Computed values

According to r2SCAN+D3(BJ)-ATM, AgCuSc2Se4 in I-42m has a unit cell volume (16 atoms) of 406.8 Å³. At the r2SCAN+U level, Cu$_2$Ni$_5$O$_8$ in #87 shows a unit cell volume (30 atoms) of 290.1 Å³ and a volume per atom of 9.670 Å³. At the r2SCAN meta-GGA level, Ta$_3$TiV$_2$Pt$_2$ in #107 shows a conventional cell volume (Z = 2) of 253.8 Å³ and a volume per atom of 15.86 Å³. According to r2SCAN+rVV10, TiRu$_2$PtAl$_2$ in #65 has a unit cell volume (12 atoms) of 165.9 Å³. At the r2SCAN meta-GGA level, Ti$_3$OsIr in #63 shows a cell volume (20 atoms) of 299.4 Å³. At the Stillinger-Weber (force field) level, Cd4Se3Te in P3m1 shows a unit cell volume of 233.3 Å³, a number of formula units Z of 1 and a volume per atom of 29.16 Å³. At the DFT (PBEsol) level, BaGe$_4$O$_9$ (barium tetragermanate) in #150 shows a unit cell volume of 556.2 Å³ and a number of atoms in the cell of 42. At the MS0 level, TaVN2 in P-6 shows a conventional cell volume (Z = 3) of 125.7 Å³.